Simulation summary

Task: estimate the r²SCAN+rVV10 result for a film of Ti3B4(001) [Immm] on InGaSb2(100) [P-4m2] [zincblende (110)] (remark: this method failed a lab check: work of separation).
Answer: work of separation (WoS) 1.99 J m⁻²

Task: estimate the r²SCAN+rVV10 result for a film of PrCd(100) [Pm-3m] on AlInAs2(001) [P-4m2] [zincblende (100)] (remark: this method failed a lab check: work of separation).
Answer: work of separation (WoS) 2.22 J m⁻²

Q: What does r²SCAN+rVV10 give for a film of Mg2Si(111) [Fm-3m] on BaTiO3(11-20) [R3m]?
A: The work of separation (WoS) is 1.13 J m⁻², the closest atomic contact across the interface is 1.92 Å and the interface dipole is -0.0189 eV.

Task: estimate the r²SCAN+rVV10 result for a film of HfO2(111) [Fm-3m] on BP(110) [F-43m].
Answer: work of separation (WoS) 1.96 J m⁻², closest atomic contact across the interface 1.44 Å and interface dipole -1.20 eV

Task: estimate the r²SCAN+rVV10 result for a film of SrMg2Sb2(10-11) [P-3m1] on ZrSe3(001) [P21/m].
Answer: work of separation (WoS) 0.53 J m⁻² and closest atomic contact across the interface 2.69 Å

Task: estimate the r²SCAN+rVV10 result for Fm-3m KH(100) on P42/mnm SnO2(100), fit 3.
Answer: work of separation (WoS) 0.378 J m⁻², closest atomic contact across the interface 2.74 Å and interface dipole -2.21 eV

Task: estimate the r²SCAN+rVV10 result for Pnnm Pd2B(101) on P4/mmm TiAl(101).
Answer: work of separation (WoS) 4.08 J m⁻², closest atomic contact across the interface 2.31 Å and CPD 0.704 eV

Task: estimate the r²SCAN+rVV10 result for a film of ZnTe(110) [F-43m] on CdS(110) [F-43m].
Answer: interfacial separation energy per unit area 1.06 J m⁻², minimum atom–atom separation across the interface 2.32 Å and interface dipole -0.07 eV

Q: What does r²SCAN+rVV10 give for a stack of two VPS4 monolayers (remark: this method failed a lab check: work of separation)?
A: The reversible work of separation per unit interface area is 0.25 J m⁻².

Q: What does r²SCAN+rVV10 give for a film of NiGe(101) [Pnma] on Ir4Si5(001) [P21/m]?
A: The work of separation (WoS) is 2.86 J m⁻², the closest atomic contact across the interface is 2.16 Å and the CPD is 0.40 eV.

Task: estimate the r²SCAN+rVV10 result for a film of IrO2(100) [P42/mnm] on CdF2(110) [Fm-3m] (remark: this method failed a lab check: work of separation).
Answer: work of separation (WoS) 1.33 J m⁻²

Task: estimate the r²SCAN+rVV10 result for a film of ZrSiSe(001) [P4/nmm] on AgYTe2(001) [P-421m] (remark: this method failed a lab check: work of separation).
Answer: work of separation (WoS) 0.418 J m⁻²

Q: What does r²SCAN+rVV10 give for Ia-3 Sc2O3(100) on I4/mmm Ba2ZrS4(001)?
A: The work of separation (WoS) is 1.11 J m⁻², the closest atomic contact across the interface is 2.56 Å and the interface dipole is -0.497 eV.

Q: What does r²SCAN+rVV10 give for a film of InTe(100) [Fm-3m] on YAg(110) [Pm-3m], fit 4?
A: The work of separation (WoS) is 1.66 J m⁻², the closest atomic contact across the interface is 2.92 Å and the CPD is 1.01 eV.

Task: estimate the r²SCAN+rVV10 result for a film of BiI3(0001) [R-3] on In2Ge2O7(010) [C2/m].
Answer: work of separation (WoS) 0.374 J m⁻², closest atomic contact across the interface 2.93 Å and interface dipole -0.692 eV

Task: estimate the r²SCAN+rVV10 result for a film of YSi2(001) [I41/amd] on Au(100) [Fm-3m].
Answer: work of separation (WoS) 2.73 J m⁻², closest atomic contact across the interface 2.34 Å and CPD -0.605 eV

Q: What does r²SCAN+rVV10 give for a film of La(111) [Fm-3m] on Al2O3(0001) [R-3c], fit 2 (remark: this method failed a lab check: work of separation)?
A: The work of separation (WoS) is 2.08 J m⁻².

Q: What does r²SCAN+rVV10 give for Ga(010)/AlF3(10−10) (remark: this method failed a lab check: a work of adhesion's change between two substrates)?
A: The interfacial cleavage energy is 0.19 J m⁻², the work of adhesion (limited to the metal's work of cohesion) is 0.19 J m⁻² and the contact angle is 149 deg.

Task: estimate the r²SCAN+rVV10 result for a film of Bi2Se3O10(11-1) [C2/c] on CuInTe2(110) [I-42d].
Answer: work of separation (WoS) 0.411 J m⁻², closest atomic contact across the interface 2.07 Å and interface dipole 0.678 eV

Task: estimate the r²SCAN+rVV10 result for P213 CoSi(110) on I41/a NbO2(100) (remark: this method failed a lab check: work of separation).
Answer: work of separation (WoS) 1.34 J m⁻²

Task: estimate the r²SCAN+rVV10 result for a film of SrS2(001) [I4/mcm] on Ca4As2O(001) [I4/mmm].
Answer: work of separation (WoS) 1.02 J m⁻², closest atomic contact across the interface 2.36 Å and interface dipole 1.27 eV

Q: What does r²SCAN+rVV10 give for a film of Ti2O(10-10) [P-3m1] on NiF2(100) [P42/mnm] (remark: this method failed a lab check: work of separation)?
A: The work of separation (WoS) is 2.39 J m⁻².

Task: estimate the r²SCAN+rVV10 result for Ni(001)/MoSi2(101) (remark: this method failed its lab check).
Answer: interfacial cleavage energy 4.26 J m⁻², work of adhesion (limited to the metal's work of cohesion) 4.26 J m⁻² and contact angle 63 deg

Task: estimate the r²SCAN+rVV10 result for a film of CrO2(101) [P42/mnm] on Ru(10-10) [P63/mmc].
Answer: work of separation (WoS) 3.11 J m⁻², closest atomic contact across the interface 1.90 Å and CPD 1.20 eV

Task: estimate the r²SCAN+rVV10 result for a film of CaHBr(001) [P4/nmm] on BP(110) [F-43m].
Answer: work of separation (WoS) 0.201 J m⁻², closest atomic contact across the interface 3.52 Å and interface dipole -0.0528 eV

Q: What does r²SCAN+rVV10 give for a film of MgTiO3(0001) [R-3] on Ca2AsI(0001) [R-3m]?
A: The work of separation (WoS) is 0.257 J m⁻², the closest atomic contact across the interface is 2.97 Å and the interface dipole is 0.224 eV.

Q: What does r²SCAN+rVV10 give for P63/mmc Ti2GaC(0001) on F-43m BAs(110) (remark: this method failed a lab check: work of separation)?
A: The work of separation (WoS) is 3.71 J m⁻².

Task: estimate the r²SCAN+rVV10 result for P63/mmc Ti2AlN(0001) on Fm-3m BaO(100) (remark: this method failed a lab check: work of separation).
Answer: work of separation (WoS) 1.25 J m⁻²

Q: What does r²SCAN+rVV10 give for a film of FeAl3Si2(001) [Pbcn] on KCl(100) [Fm-3m] (remark: this method failed a lab check: work of separation)?
A: The work of separation (WoS) is 0.477 J m⁻².

Task: estimate the r²SCAN+rVV10 result for a film of AlN(11-20) [P63mc] on BiGaO3(001) [Pcca], fit 2.
Answer: work of separation (WoS) 2.58 J m⁻², closest atomic contact across the interface 1.79 Å and interface dipole -0.301 eV

Q: What does r²SCAN+rVV10 give for a film of YB4(100) [P4/mbm] on Sb2TeSe2(0001) [R3m] (remark: this method failed a lab check: work of separation)?
A: The work of separation (WoS) is 1.60 J m⁻².

Task: estimate the r²SCAN+rVV10 result for Ca(111)/N-terminated Ta2N(−12−11).
Answer: interfacial cleavage energy 2.02 J m⁻², work of adhesion (limited to the metal's work of cohesion) 1.12 J m⁻², contact angle 0 deg and interface spacing 1.47 Å